First-principles data

Crystal	Symmetry	Case	Functional	Remark	Result
Sb(0001)/CaF2(111)	-	-	r²SCAN+rVV10 with HSE06 band edges	-	barrier height Φ_Bn 4.18 eV
MgSnGeBr6	P42nm	-	r²SCAN+rVV10	-	V_zz(Ge) 1.99 ×10²¹ V/m²; η of the EFG at Ge 0.89; magnitude of the Ge quadrupole coupling constant 9.42 MHz; highest NQR transition frequency for Ge 1.46 MHz
MgAgSb	I-4c2	Al-on-Mg substitution	DD-RSH-CAM	further charges may be stable	(+/0) charge transition level above the VBM 0.15 eV; (+/0) charge transition level below the CBM 0.00 eV
SrCa3Ag	P21/m	-	r2SCAN	-	minimum calcium–silver bond distance d_min 3.05 Å; minimum strontium–silver bond distance d_min 3.32 Å
PdAgGa4	Fddd	-	r2SCAN	-	Pd 4d partial density of states at the Fermi level per eV per Pd atom 0.21; Ag 4d partial density of states at the Fermi level per eV per Ag atom 0.067; Ga 4s partial density of states at the Fermi level per eV per Ga atom 0.12; Ga 4p partial density of states at the Fermi level per eV per Ga atom 0.27
Ba2SiSe2S2	P21/m	-	r²SCAN+rVV10	-	mean Ba Bader volume 27.3 Å³; mean Si Bader volume 6.5 Å³; mean Se Bader volume 34.1 Å³; mean S Bader volume 33.5 Å³
RhZn8Si7Sb16	I-4	(114) face	r2SCAN	-	surface energy σ 0.62 J/m^2
amorphous Al0.8Zr0.2O1.6 on Ge7Sn	-	-	dielectric-dependent PBE0	a learned potential made the glass; this method failed its lab check	calculated E_g,ins 6.919 eV
CoCuSn2	I-4m2	-	HSE06	doubtful	volume per atom 18.3 Å^3/atom
Mg3CrN4	Pmn21	-	r2SCAN	-	max. EO coefficient r_ij 0.76 pm/V; maximum electro-optic figure of merit n³r 9.07 pm/V; maximum electro-optic figure of merit n³r/ε (ε along the field) 0.85 pm/V
Na4CrV3O8	C2/m	-	r²SCAN+U	-	conduction-band effective mass 3.00 m0
Ba2Cu4ScO3	I4/mmm	-	r2SCAN	-	net spin moment 0.00 μB per atom
Pb2GeTa4O13	P21	temperature: 300	r2SCAN	-	four-phonon contribution to the total scattering rate of heat-carrying phonons at 300 K (BTE, r2SCAN) 15.5 %; MFP below which phonons contribute 50% of κ_lat at 300 K (r²SCAN, BTE) 3.4 nm
Y2O2(CN2)	P-3m1	-	G0W0@r²SCAN (with r²SCAN's spin-orbit coupling added)	-	calculated smallest direct gap from G0W0 with spin-orbit coupling 5.94 eV; calculated G₀W₀+SOC gap difference E_g(direct) − E_g(fundamental) 0.02 eV
Ca2ZrO4	Pbam	Zr self-interstitial	HSE06	further charges may be stable	(2+/+) charge transition level above the VBM 4.41 eV; (2+/+) charge transition level below the CBM 1.05 eV
C5H6LiN3O3	P21/c	-	r²SCAN+rVV10	-	K_0 25 GPa